DFT results

Task: estimate the GFN1-xTB (tight binding) result for HfTi3O8 in Cm.
Answer: cell volume 269.9 Å³ and number of formula units Z 2

Task: estimate the PET-OMAD-S (machine-learned potential) result for Cd₃MgS₃Se in Cm, #8.
Answer: cell volume 400.2 Å³ and number of formula units Z 2

Task: estimate the DFT-PBEsol result for MnAuNiGe in F-43m.
Answer: cell volume 226.2 Å³, number of formula units Z 4 and volume per atom 14.13 Å³

Task: estimate the hybrid DFT (HSE06) result for Sn₂Mg₂As₃P in C2, #5.
Answer: cell volume (16 atoms) 431.0 Å³

Task: estimate the DFT-PBEsol result for Ni₂BaP₂O₈ in R3̄, #148.
Answer: cell volume (hexagonal axes, Z = 3) 457.5 Å³

Q: What does DFT (r2SCAN) give for BaAuLiGe2 in I-4m2?
A: The cell volume is 223.2 Å³ and the number of atoms in the cell is 10.

Task: estimate the MACE-MPA-0 (machine-learned potential) result for MgZn2S3 in P3m1.
Answer: cell volume (12 atoms) 254.8 Å³ and volume per atom 21.23 Å³

Task: estimate the mBEEF result for HgS in Pm-3m.
Answer: cell volume (2 atoms) 41.23 Å³

Task: estimate the TM result for Al₂Sc₆NO in Fm3̄m, #225.
Answer: cell volume 676.0 Å³, number of formula units Z 4 and volume per atom 16.90 Å³

Task: estimate the DFT-PBEsol result for La6PAs5 in C2/m.
Answer: cell volume (24 atoms) 677.0 Å³

Task: estimate the r2SCAN+rVV10 result for Pb₂Si₂PoO₈ in R3̄m, #166.
Answer: cell volume (hexagonal axes) 517.5 Å³ and number of atoms in the cell 39

Q: What does N12 give for Rh5Ge3 in Cmmm?
A: The cell volume is 220.8 Å³ and the number of atoms in the cell is 16.